Computed values

Measurements on HfN (Fm-3m) find a Sommerfeld coefficient of 2.72 mJ/(mol K²) (B1, low-temperature specific heat). r2SCAN with the coupling to phonons predicts that rocksalt HfN (space group Fm$\bar{3}$m) has a Sommerfeld coefficient γ in r2SCAN of 2.75 mJ/(mol K²).